First-principles data

tetragonal Ca₂HFBr₂ (P4̄m2) by PET-MAD-S 1.6 (machine-learned potential) (remark: doubtful: it relaxed to a cell whose proportions differ from the given one's by over 8%; without LO-TO splitting) -> top optical phonon 949 cm⁻¹
cubic In₃GaO₆ (Ia3̄), electrons as charge carriers by HSE06+SOC -> highest power factor over relaxation time (300 K) 2.0 ×10¹⁰ W/(m K² s), highest power factor over relaxation time (600 K) 5.5 ×10¹⁰ W/(m K² s), highest power factor over relaxation time (900 K) 9.9 ×10¹⁰ W/(m K² s)
monoclinic lanthanum diarsenide (P2₁/c) by r²SCAN+rVV10 -> distance to the next valence band 0.53 eV
tetragonal GdCdSn₂ (P4/mmm) by DFT (r2SCAN) -> electrons per atom (filled shells, Gd 5d) 2.5, band centre from the Fermi level (filled shells, Gd 5d) -2.63 eV, electrons per atom (filled shells, Gd 4f) 7.1, band centre from the Fermi level (filled shells, Gd 4f) -5.72 eV, electrons per atom (filled shells, Cd 4d) 9.9, band centre from the Fermi level (filled shells, Cd 4d) -9.36 eV
orthorhombic HfRu₄Al₃ (Pmmm) by DFT (r2SCAN) -> energy of formation -0.74 eV per atom
SnGe5S2Te4 (Cm), +1% uniaxial strain along [100] by DFT (r2SCAN) -> volume 27.0 Å³ per atom
Ge₂S₃Te, 2D form, -0.8% biaxial strain in its plane by PET-OMAD-S (machine-learned potential) -> energy relative to the unstrained cell 1.460 meV/atom, mean in-plane stress, positive in tension -0.860 N/m
monoclinic La₄Al₂O₉ (P2₁/c), N_O, site 4e at 0.06 0.74 0.88, in the growth that favours it most by r²SCAN with HSE06 band edges -> formation energy with Fermi level at valence band top (charge +3) -2.29 eV, formation energy with Fermi level at valence band top (charge +2) -1.13 eV, formation energy with Fermi level at valence band top (charge 0) 2.06 eV, formation energy with Fermi level at valence band top (charge -1) 4.29 eV
triclinic CaLaFeWO₆ (P1) by r²SCAN+U -> gap slope with pressure -10.9 meV/GPa, computed gap slope with log volume 1.64 eV, computed least direct gap slope with log volume 2.24 eV, log moment slope with log volume 0.13, hydrostatic bulk modulus 150 GPa
hexagonal Mg₁₄TiCu (P6̄m2) by DFT (r2SCAN) -> elastic constant (C11) 74.9 GPa, elastic constant (C12) 38.4 GPa, elastic constant (C13) 18.2 GPa, elastic constant (C33) 104 GPa, elastic constant (C44) 26.8 GPa
W3Pd on amorphous Al2O3 by DFT (r2SCAN) (remark: a learned potential made the glass; this method failed a lab check: effective work function on HfO₂) -> effective work function 4.151 eV
rhombohedral Mg₃VI₈ (R3̄m) by r²SCAN+U+rVV10 -> Curie Weiss temperature -8.7 K
rhombohedral Na₃PdRh₃S₈ (R3̄m) by r²SCAN shifted to the HSE06 gap -> refractive index at 589 nm (across c) 4.12, refractive index at 589 nm (along c) 2.80
orthorhombic Sr₃SnBr₈ (C222) by r²SCAN+rVV10 -> mean Bader charge (Sr) 1.59 e, mean Bader charge (Sn) 1.18 e, mean Bader charge (Br) -0.74 e
Fm-3m Au(111) on Fm-3m LiI(100) by r²SCAN+rVV10 (remark: this method failed a lab check: work of separation) -> work of separation 0.485 J/m²
hafnium diselenide/WTeS bilayer by r²SCAN+rVV10 -> binding energy 15.60 meV/Å², spacing 3.397 Å, interface dipole -0.001 eV